K3ZrSe3 in C2/m / r2SCAN+rVV10 / VB1–VB2 splitting: 2.36 eV
C16H12BrClO2S in P-1 / r2SCAN+rVV10 / VB1–VB2 splitting: 0.00 eV
FrLiNd2O4 in Cmcm / r2SCAN / VB1–VB2 splitting: 0.00 eV
C2H6AlCl3Te in Pbcm / r2SCAN+rVV10 / VB1–VB2 splitting: 0.00 eV